First-principles data

According to r2SCAN meta-GGA, MgHfAgAu [No. 216] has a bulk modulus of 121 GPa.

At the HSE06 hybrid DFT level, RbAg2YCl6 [No. 148] shows a bulk modulus of 14 GPa.